* Mg1 O2 Sn1 (I4mm, #107), +1% biaxial strain in the (100) plane: rVV10 min. optical phonon freq. at Γ (imag. as negative) 198.7 cm-1
* N3 Ta2 V1 (P-62c, #190): hybrid DFT (HSE06) min. optical phonon freq. at Γ (imag. as negative) 156.8 cm-1
* Li2 Na1 O4 V1 (I-42m, #121): DFT (r2SCAN) min. optical phonon freq. at Γ (imag. as negative) 134.5 cm-1, mean high-frequency relative permittivity 3.035, isotropically averaged refractive index n(λ → ∞) 1.742
* In1 Ni5 (P-62m, #189), on the lattice of Cu5In: SevenNet-0 (machine-learned potential) min. optical phonon freq. at Γ (imag. as negative) 81.45 cm-1
* Ga1 Pt1 Rh1 Zn1 (Pmmm, #47): DFT (PBEsol) min. optical phonon freq. at Γ (imag. as negative) 108.8 cm-1, λ 0.200, electron mean free path at room temperature 24.48 nm
* Mg2 O1 S1 (Cmmm, #65), +1.8% shear strain between [010] and [100]: DFT (r2SCAN) min. optical phonon freq. at Γ (imag. as negative) 62.78 cm-1, mean high-frequency relative permittivity 3.421, isotropically averaged refractive index n(λ → ∞) 1.850
* Ni2 Si2 V1 (I4/mmm, #139): HSE12s (remark: doubtful) min. optical phonon freq. at Γ (imag. as negative) 167.9 cm-1
* ZrGeO4 (zirconium germanate) (Cmmm, #65): DFT (PBEsol) min. optical phonon freq. at Γ (imag. as negative) 123.7 cm-1, mean high-frequency relative permittivity 4.962, isotropically averaged refractive index n(λ → ∞) 2.228
* As1 Ca4 O1 P1 (I4mm, #107): DFT (r2SCAN) min. optical phonon freq. at Γ (imag. as negative) 104.9 cm-1, average lattice thermal conductivity at room temperature 2.228 W/(m K), lattice thermal conductivity perpendicular to the c axis at room temperature 2.473 W/(m K), c-axis phonon thermal conductivity κph at room temperature 1.738 W/(m K), average lattice thermal conductivity of the isotopically pure crystal at room temperature 2.240 W/(m K)
* Ca2 O5 W1 (C2, #5): DFT (PBEsol) min. optical phonon freq. at Γ (imag. as negative) 152.9 cm-1, mean high-frequency relative permittivity 3.718, isotropically averaged refractive index n(λ → ∞) 1.928
* A7 antimony, +2.25% shear strain between [1-100] and [0001]: DFT (r2SCAN) min. optical phonon freq. at Γ (imag. as negative) 111.5 cm-1
* Al1 Mo1 Ti1 Zn1 (Pmmm, #47): SevenNet-0 (machine-learned potential) min. optical phonon freq. at Γ (imag. as negative) 99.10 cm-1